Computed values

We ran r²SCAN+rVV10 on Tl2HgZrCl6 (R3) and found that its unit cell volume (hexagonal axes, Z = 3) is 992.1 Å³ and its volume per atom is 33.07 Å³.
When Mn₂FePtNi₄Pd₄ (P1) is calculated with DFT-r2SCAN, the unit-cell volume (12 atoms) is 158.7 Å³ and the volume per atom is 13.22 Å³.
We ran mBEEF on Hf4TeSe3 (C2) and found that its volume of the conventional unit cell is 316.9 Å³ and its number of formula units Z is 2.
When cubic BN is calculated with non-SCC DFTB (tight binding), the cell volume (8 atoms) is 50.76 Å³.